Simulation summary

compound; space group; case; theory; result
Mn2C; No. 60; -; r²SCAN+SOC; "anisotropy constant K 0.29 MJ/m³; MCA energy 0.029 meV per magnetic atom; μ₀H_a 0.37 T; hardness parameter κ 0.31; upper bound on (BH)_max 473 kJ/m³; spin contribution to the magnetization 1.98 T"
LaMn2Al2C; P4/mmm; -; PBEsol+DMFT; "largest lasting magnetic moment of any d shell in the paramagnetic regime 1.105 μB; largest instantaneous d-shell magnetic moment 2.207 μB"
Ni3CuAl6; No. 156; +2.25% shear strain between [1-100] and [0001]; r²SCAN; "DOS near EF (about ±0.2 eV) 0.223 states/eV per atom; strain energy 2.088 meV atom⁻¹; shear component of the stress tensor 2.171 GPa"
schafarzikite-type zinc antimonite; -; p-type conduction; r²SCAN+SOC; "maximum PF/τ at 300 K 20 ×10¹⁰ W/(m K² s); maximum PF/τ at 600 K 39 ×10¹⁰ W/(m K² s); maximum PF/τ at 900 K 44 ×10¹⁰ W/(m K² s)"
Ni5Pd12Pt; No. 12; -; r²SCAN; net magnetization 0.51 Bohr magnetons per atom
Y6PtSe2S3; No. 12; (1 1 -2) surface, outermost layer Y6PtSe2S3, subsurface Y6PtSe2S3; r²SCAN; vacuum work function 2.72 eV
K2HI; Pnma; -; r²SCAN+rVV10; "√⟨u_a²⟩ of K at 298 K 0.175 Å; square root of the b-axis mean-square displacement of K at 298 K 0.171 Å; u_rms,∥c(K, 298 K) 0.184 Å; √⟨u_a²⟩ of H at 298 K 0.208 Å; square root of the b-axis mean-square displacement of H at 298 K 0.216 Å; u_rms,∥c(H, 298 K) 0.205 Å"
Na3GaAs2; No. 72; -; r²SCAN+rVV10; bulk modulus B 15.3 GPa